## Ba2Pb (space group P63/mmc)
DFT (r2SCAN) results
total magnetic moment per formula unit: 0.00 μB

## SrCu2GaF8 (space group P-1)
DFT (r2SCAN) results
net magnetic moment: 1.00 μB per formula unit